Calculated properties

When amorphous Hf52Y48 oxide is calculated with r2SCAN+rVV10 (remark: a learned potential made the glass), the material density is 7.50 g/cm3. When glassy Fe80P11Co9 is calculated with r2SCAN (remark: a learned potential made the glass), the material density is 7.423 g/cm3, the average atomic coordination is 12.45, the average bond distance is 2.577 Å and the formation energy E_f is -0.015 eV per atom.